| compound | functional | remark | result |
|---|---|---|---|
| rhombohedral Ga₂O₃ (0001)/InP (111)A heterointerface, lattice match 2 | r2SCAN+rVV10 with HSE06 band edges | - | valence band offset ΔE_v (positive if lower in InP) -4.00 eV; conduction band offset ΔE_c (positive if lower in InP) -0.744 eV |
| R-3m KPrO2(10-14) on Fd-3m Si(110) | r2SCAN+rVV10 with HSE06 band edges | 4f levels left out | valence band offset ΔE_v (positive if lower in Si) -1.91 eV; conduction band offset ΔE_c (positive if lower in Si) 2.00 eV |